Computed values

Calculations on ullmannite-type BiIrTe (temperature: 600, bands: hse06, carriers: holes, doping: 19) with strained cells' levels (r²SCAN, without spin-orbit coupling) yield a deformation potential constant for holes of 1.6 eV.

Calculations on Bi<sub>2</sub>SeS<sub>2</sub> (Pnma) with strained cells' levels (r²SCAN, without spin-orbit coupling) yield a deformation potential constant for holes of 1.7 eV.

With strained cells' levels (r²SCAN, without spin-orbit coupling), we obtain for chalcopyrite CdSiSb<sub>2</sub> a deformation potential constant for holes of 1.4 eV.

With strained cells' levels (r²SCAN, without spin-orbit coupling), we obtain for Ba3Ir(CN)3 (P63/m) a deformation potential constant for holes of 1.7 eV.